Calculated properties

PBE+D3(BJ) predicts that PbSnBi2 [No. 160] has a unit-cell volume (hexagonal axes) of 514.4 Å³ and a number of formula units Z of 3.